Computed values

Formula & Symmetry & Method & Result \\
\hline
tetragonal SrMgIn3 & #119 & r²SCAN+rVV10 & cell volume (Z = 2) 275.3 Å³ \\
monoclinic TiGe3 & #11 & DFT (r2SCAN) & cell volume 1380 Å³; number of formula units Z 18 \\
wurtzite GaN & #186 & GFN1-xTB (tight binding) & cell volume 51.84 Å³; number of atoms in the cell 4 \\
trigonal Pd9CdIn2 & #164 & HSE12 & cell volume 192.1 Å³; number of formula units Z 1 \\
rhombohedral Cd2SSe & #160 & MACE-MPA-0 (machine-learned potential) & cell volume (hexagonal axes) 338.5 Å³; number of formula units Z 3; volume per atom 28.21 Å³ \\
trigonal Ce2ZrO6 & #164 & PET-OMat-S (machine-learned potential) & cell volume (9 atoms) 114.9 Å³ \\
rhombohedral K4ZnSb2 & #166 & DFT (r2SCAN) & cell volume (hexagonal axes, 21 atoms) 899.0 Å³; volume per atom 42.81 Å³ \\
monoclinic VCo & #10 & DFT (PBEsol) & cell volume (6 atoms) 67.64 Å³; volume per atom 11.27 Å³ \\
Co2Ni3 & Immm & MEAM (force field) & cell volume 109.9 Å³; number of formula units Z 2 \\
cubic LiMgAgSn & #216 & PET-OMAD-S (machine-learned potential) & cell volume 292.5 Å³; number of atoms in the cell 16; volume per atom 18.28 Å³ \\
tetragonal AuAlSe2 & #122 & DFT (PBEsol) & cell volume (16 atoms) 381.3 Å³ \\
Sc2S3-type Lu2Se3 & - & DFT (r2SCAN) & cell volume 2164 Å³; number of formula units Z 16 \\
rhombohedral HgGa4P4Se & #160 & hybrid DFT (HSE06) & cell volume (hexagonal axes, 30 atoms) 654.3 Å³ \\
cubic NbCu3 & #221 & rSCAN & cell volume 54.75 Å³; number of formula units Z 1 \\
orthorhombic AsTaO4 & #52 & DFT (PBE) & cell volume 331.2 Å³; number of formula units Z 4 \\
orthorhombic LaCu2O3 & #65 & r²SCAN+U & cell volume 161.0 Å³; number of formula units Z 2 \\
monoclinic Mg2Sb2SeS3I2 & #8 & DFT (r2SCAN) & cell volume 527.5 Å³; number of formula units Z 2 \\
rhombohedral CuCrSe2 & #160 & r²SCAN+rVV10 & cell volume (hexagonal axes, Z = 3) 225.9 Å³; volume per atom 18.83 Å³ \\
CdSiSb2 & I-42d & r²SCAN+rVV10 & cell volume 478.4 Å³; number of formula units Z 4; volume per atom 29.90 Å³ \\
C8H16N2O2S2 & P21/c & r²SCAN+rVV10 & cell volume (60 atoms) 567.0 Å³; volume per atom 9.450 Å³ \\
tetragonal MgAl2 & #139 & DFT (PBEsol) & cell volume (Z = 2) 108.2 Å³ \\
hexagonal Zr3Ta2Sn3 & #193 & DFT (r2SCAN) & cell volume 339.4 Å³; number of atoms in the cell 16 \\
orthorhombic Ca2LaPt2PdCd3 & #38 & PET-OMat-S (machine-learned potential) & cell volume 419.0 Å³; number of atoms in the cell 18 \\
La8O4SeS7 & Pm & SevenNet-l3i5 (machine-learned potential) & cell volume 467.6 Å³; number of formula units Z 1 \\